[HSE06] Se₂F [P1, no. 1]: electronic part of the relative permittivity (εel) = 6.30, optical index n = 2.51, Δn = 1.180, normal-incidence reflectance below the band gap = 0.185, electronic polarizability = 10.1 Å³ per formula unit
[r2SCAN] Ca₄RhGa [C2/c, no. 15]: reflectivity for light of wavelength 450 nm = 48 %, reflectivity for light of wavelength 550 nm = 57 %, reflectivity for light of wavelength 633 nm = 59 %, reflectivity for light of wavelength 650 nm = 60 %
[r2SCAN] Hf₂TaNb₃W₂Si₄ [Pm, no. 6]: mass density = 11.06 g/cm3, mean NN distance = 2.606 Å, unit-cell edge length a = 6.182 Å, b = 5.088 Å, lattice constant c = 6.191 Å, interaxial angle β in the conventional cell = 90.01 degrees
[r2SCAN shifted to the HSE06 gap] RbInMo₂O₈ [P-3m1, no. 164]: long-wavelength refractive index = 1.79, electronic part of the relative permittivity (εel) = 3.22, refractive index n (λ = 589 nm) = 1.83, long-wavelength birefringence = 0.038, birefringence value (Δn) at λ = 589 nm = 0.040, Abbe's number = 32
[r2SCAN+rVV10 with HSE06 band edges] KCl(100)/CuCrO₂(1-102): VBO (KCl relative to CuCrO₂) = -2.46 eV, CBO (KCl relative to CuCrO₂) = 0.874 eV
[r2SCAN] ZrCoRhZn [F-43m, no. 216]: G-modulus = 58.4 GPa, Young's modulus (Y) = 156 GPa, Poisson's ratio σ = 0.33, mass density = 9.00 g/cm3, bulk modulus = 157 GPa, universal anisotropic index = 0.83
[r2SCAN+U and HSE06] BaZnFeF₇ [P2₁/c, no. 14]: ωLO,max = 582 cm⁻¹
[r2SCAN] YScS₃ [Pnma, no. 62], for T = 300 K: frequency at 50% cumulative lattice thermal conductivity for 100 nm grains = 75 cm⁻¹, frequency at 90% cumulative lattice thermal conductivity for 100 nm grains = 253 cm⁻¹
[r2SCAN+rVV10 with HSE06 band edges] Ba2CaAl2P4 [C2/m], Al vacancy, in the growth that favours it most: defect formation enthalpy with the Fermi energy at midgap = 1.46 eV
[r2SCAN+rVV10] HgIn2O4 [Fd-3m]: G-modulus = 39 GPa, Young's modulus (Y) = 108 GPa
[r2SCAN] BaCu₂In₅ [Immm, no. 71]: ΔHf = -0.30 eV/atom
[a dielectric-dependent hybrid with spin–orbit coupling] junction between β-Al₀.₂₅Ga₁.₇₅O₃ and β-Ga₂O₃ on a (010) β-Al₀.₅In₀.₂₅Ga₁.₂₅O₃ substrate (remark: this method failed a lab check: barrier for holes): VBO (β-Al₀.₂₅Ga₁.₇₅O₃ relative to β-Ga₂O₃) = 0.0284 eV
[optB86b-vdW] β-Ti₃Au: unit-cell edge length a = 5.066 Å; vs measured: a = 5.096 Å (A15, X-ray diffraction)
[r2SCAN+rVV10] CsErZnTe₃ [Cmcm, no. 63], for T = 300 K: median speed of the phonons responsible for heat conduction along the hardest heat-flow direction = 0.72 km s⁻¹, median τ of heat-carrying phonons along the direction of lowest κ = 15 ps
[HSE06] Mg2B24C [P-4n2], (110) surface, ending in half a plane of B over 2 B, from the bulk band edges: surface ionization energy = 7.01 eV
[r2SCAN+rVV10 with HSE06 band edges] ferroelectric orthorhombic HfO₂(100)/ScAlN₂(010) [wurtzite (10-10)]: VBO (HfO₂ relative to ScAlN₂) = -2.39 eV, CBO (HfO₂ relative to ScAlN₂) = -0.56 eV
[r2SCAN] Pt12Cu3Ga [P4/mmm]: unscreened Drude ħω_p = 4.97 eV, minimum principal-axis bare plasma energy ħω_p,min = 4.76 eV, plasmonic figure of merit −ε′/ε″ at 633 nm = 0.76, solar absorptance of an opaque sample = 26 %, daylight transmission at 10 nm thickness = 20 %, energy width ΔE of the hyperbolic window = 0.00 eV
[r2SCAN] Ni₄Pt₄Cu [I4/mmm, no. 139]: L* = 85, a* (CIELAB colour) = 1, b* = 5, C* value in CIELAB color space = 5
[r2SCAN+U] U2(PO4)3 [Cc]: U 6d PDOS per atom integrated over occupied states = 1.5, occupied U 6d band center relative to the valence band maximum = -5.92 eV, U 5f PDOS per atom integrated over occupied states = 2.5, occupied U 5f band center relative to the valence band maximum = -2.27 eV, P 3p PDOS per atom integrated over occupied states = 1.0, occupied P 3p band center relative to the valence band maximum = -6.97 eV
[r2SCAN+rVV10] KLiWS4 [P21/m]: hole effective mass along b = 0.60 m0, effective hole mass along a direction tilted 20° from the normal to the b–c plane = 2.7 m0, mh* (20° from c) = 9.2 m0
[PBEsol] ScAl₂Si₂ [P-3m1, no. 164], substitutional manganese impurity at the scandium site (Mn_Sc), doped with 16.7% manganese (remark: doubtful: the k-mesh, or the interpolation on it, may be too coarse): average DOS within approximately ±0.4 eV of the Fermi level = 0.360 states/eV per atom
[r2SCAN with HSE06 band edges] kyawthuite (BiSbO₄) [C2/c, no. 15], missing antimony atom (v_Sb): zero-phonon line for electron capture in charge state -2 = 2.21 eV, Franck-Condon shift dFC for capture of an electron by a center of charge -2 = 0.75 eV, average vibrational quantum for electron capture by a centre of charge -2 = 80 meV, Huang–Rhys factor S (lower bound, electron capture, q = -2) = 9.3, classical barrier for nonradiative electron capture in the -2 charge state = 0.71 eV, PL peak position for radiative electron capture by the -2 charge state = 1.46 eV
[r2SCAN] ZrTaV₄ [Pmma, no. 51], superlattice with a 2 + 2 repeat (remark: doubtful: this method may have relaxed the cell to another structure than the given one): average DOS within approximately ±0.4 eV of the Fermi level = 1.496 states/eV per atom, modulus of rigidity (Hill average) = 20.75 GPa, Hill-averaged Young's modulus = 59.77 GPa
[r2SCAN] Co₂GeAs [P2₁/c, no. 14]: net magnetic moment μ = 0.00 μB per atom
[r2SCAN+D3(BJ)] TaSe₂ [R-3m, no. 166], -1.5% strain applied along the [11-20] axis: lowest optical-branch frequency at the BZ center (negative for an imaginary mode) = 152.1 cm⁻¹
[r2SCAN] Rh₆PdCu [C2/m, no. 12], ε_biax = +1.5% in the (001) plane, all other strains zero: average DOS within approximately ±0.4 eV of the Fermi level = 1.355 states/eV per atom, direction-averaged in-plane stress σip (positive for tension) = 7.952 GPa
[r2SCAN] ScMgIn [P-62m, no. 189]: mean atomic volume = 22.8 Å³ per atom
[r2SCAN] MgIn₄SnS₈ [R3m, no. 160]: first moment of the normalized magnesium partial phonon density of states = 231 cm⁻¹, first moment of the normalized indium partial phonon density of states = 110 cm⁻¹, first moment of the normalized tin partial phonon density of states = 102 cm⁻¹, first moment of the normalized sulfur partial phonon density of states = 218 cm⁻¹
[HSE06] Rb₂Cd₂PdBr₈ [C2/m, no. 12]: theoretical energy band gap = 2.86 eV
[r2SCAN] ScCuGa [P-62m, no. 189]: mean atomic volume = 16.1 Å³ per atom
[r2SCAN] Cu₆PS₅Br [R3c, no. 161]: hull distance = 13 meV atom⁻¹, E_coh = 3.63 eV/atom, mass density = 4.82 g/cm3; vs measured: Cu6PS5Br (F-43m): density = 4.68 g/cm³ (298 K)
[r2SCAN] Hf₅ZrIn₆ [Immm, no. 71]: unscreened Drude ħω_p = 5.00 eV, minimum principal-axis bare plasma energy ħω_p,min = 4.16 eV, lowest plasmon excitation energy = 14.14 eV, solar absorptance of an opaque sample = 47 %, daylight transmission at 10 nm thickness = 27 %, energy width ΔE of the hyperbolic window = 0.00 eV